Calculations on the (0001) surface of CoRuF6 [R-3] (ending in half a plane of Co over 3 F, from the bulk band edges) with r²SCAN+U yield a surface ionization energy of 7.68 eV.

Calculations on the (001) surface of CsEuBr3 [Pnma] (ending in 2 Br over Br, from the bulk band edges) with r²SCAN+rVV10 yield a surface ionization energy of 3.48 eV.

Calculations on a (111) slab of lanthanum zirconate [C2/m, no. 12] (outermost layer O, subsurface O and La, from the bulk band edges) with DFT-HSE06 yield a surface ionization energy of 6.61 eV.

With r²SCAN+rVV10, we obtain for a (101) slab of chalcopyrite In0.5Ga0.5Sb (outermost layer half a layer of Sb, subsurface Ga, from the bulk band edges) a surface ionization energy of 4.61 eV.

With DFT-HSE06, we obtain for a (001) slab of Ca2(O2)F2 [C2/m, no. 12] (outermost layer F, subsurface Ca, from the bulk band edges) a surface ionization energy of 6.41 eV.

Calculations on a (331) slab of cubic barium chloride [Fm-3m, no. 225] (outermost layer Cl, subsurface Ba, from the bulk band edges) with r²SCAN+rVV10 yield a surface ionization energy of 7.07 eV.

Calculations on the (10-10) surface of Zn2TeSe [P3m1] (ending in ZnTe over ZnSe, from the bulk band edges) with r²SCAN+rVV10 yield a surface ionization energy of 5.34 eV.

With DFT-HSE06, we obtain for a (010) slab of Ga4GeS7 [Pc, no. 7] (outermost layer GaS, subsurface Ge, from the bulk band edges) a surface ionization energy of 6.57 eV.

With DFT-HSE06, we obtain for the (010) surface of Ca5Sn2As6 [Pbam] (ending in Ca over As, from the bulk band edges) a surface ionization energy of 2.74 eV.

Calculations on a (20-1) slab of In4Sn3O12 [P1, no. 1] (outermost layer 2 O, subsurface 2 O and O, from the bulk band edges) with DFT-HSE06 yield a surface ionization energy of 8.15 eV.

With DFT-r2SCAN, we obtain for a (10-10) slab of molybdenum dinitride [P63/mmc, no. 194] (outermost layer Mo, subsurface 4 N, from the bulk band edges) a surface ionization energy of 4.26 eV.

With DFT-r2SCAN, we obtain for a (001) slab of La2AgBiS5 [Pnma, no. 62] (outermost layer Ag, subsurface S, from the bulk band edges) a surface ionization energy of 5.23 eV.

With DFT-HSE06, we obtain for a (010) slab of K2NaCo(CN)6 [P21/c, no. 14] (outermost layer N, subsurface CN and C, from the bulk band edges) a surface ionization energy of 9.42 eV.

Calculations on a (0001) slab of Cr2Pa2O11 [R-3m, no. 166] (ISPIN = 1) with DFT-r2SCAN yield a surface ionization energy of 8.62 eV.

Calculations on a (010) slab of ordered Ba0.2Sr0.8O [C2/m, no. 12] (outermost layer BaSr4O5, subsurface BaSr4O5, from the bulk band edges) with DFT-HSE06 yield a surface ionization energy of 4.32 eV.

With HISS, we obtain for a (010) slab of Cs2WO2F4 [C2/m, no. 12] (12.3 Å thick layer) a surface ionization energy of 7.54 eV.

Calculations on the (001) surface of BaBi2B4O10 [P21/c] (ending in O over BO3, BiO, BaBi, O, B, 2 B, O, O, 2 O, 2 O, O, O, 2 B, B, O and BaBi2O, from the bulk band edges) with DFT-HSE06 yield a surface ionization energy of 6.35 eV.

Calculations on a (110) slab of LaPtO3 [Pbcm, no. 57] (outermost layer 2 O, subsurface La, from the bulk band edges) with DFT-HSE06 yield a surface ionization energy of 5.26 eV.

Calculations on the (100) surface of W6PCl17 [C2] (ending in Cl over 3 Cl, from the bulk band edges) with r²SCAN+U+rVV10 yield a surface ionization energy of 7.02 eV.

With DFT-r2SCAN, we obtain for a (100) slab of rock-salt NaCl (outermost layer NaCl, subsurface NaCl, from the bulk band edges) a surface ionization energy of 6.99 eV. Experimentally, NaCl (Fm-3m) has a surface ionisation energy of 8.54 eV (photoelectric threshold).

With DFT-r2SCAN, we obtain for a (01-11) slab of hexagonal yttrium(III) oxide [P-3m1, no. 164] (outermost layer O, subsurface Y, from the bulk band edges) a surface ionization energy of 5.68 eV.

Calculations on a (010) thin film of Al2Si2O7 (≈12-Å-thick layer with the outermost Al substituted by In, indices in the ordered crystal's lattice basis) with DFT-HSE06 yield an ionization energy of 7.12 eV.

Calculations on a (10-11) slab of SrZrN2 [R-3m, no. 166] (outermost layer half a layer of Sr, subsurface N, from the bulk band edges) with DFT-r2SCAN yield a surface ionization energy of 2.25 eV.

With r²SCAN+rVV10, we obtain for a (110) slab of chalcopyrite zinc silicon arsenide a surface ionization energy of 5.38 eV.

Calculations on a (111) slab of double perovskite Ba2MnMoO6 [Fm-3m, no. 225] (outermost layer half a layer of Mn, subsurface BaO3, from the bulk band edges) with r²SCAN+U yield a surface ionization energy of 3.45 eV.

With DFT-r2SCAN, we obtain for a (001) slab of lanthanum arsenate [I41/a, no. 88] (outermost layer 2 O, subsurface LaAs, from the bulk band edges) a surface ionization energy of 7.45 eV.

With DFT-HSE06, we obtain for a (0001) slab of AlSiSe3 [P-31m, no. 162] (outermost layer 3 Se, subsurface Si, from the bulk band edges) a surface ionization energy of 6.31 eV.

Calculations on a (001) slab of Ba5Nb2O9(O2) [C2/c, no. 15] (outermost layer half a layer of O, subsurface Ba, from the bulk band edges) with DFT-HSE06 yield a surface ionization energy of 3.81 eV.

Calculations on a (110) slab of clinopyroxene NaMnGe2O6 (outermost layer O, subsurface MnO, from the bulk band edges) with r²SCAN+U yield a surface ionization energy of 6.13 eV.

Calculations on the (110) surface of Ir3Si7 [Im-3m] (ending in half a plane of Si over IrSi, from the bulk band edges) with DFT-HSE06 yield a surface ionization energy of 4.72 eV.

Calculations on the (11-20) surface of WO3 [P63] with r²SCAN+rVV10 yield a surface ionization energy of 8.46 eV.

Calculations on a (01-1) slab of Ca4HfN4 [P-1, no. 2] (outermost layer Ca, subsurface N, from the bulk band edges) with DFT-r2SCAN yield a surface ionization energy of 2.46 eV.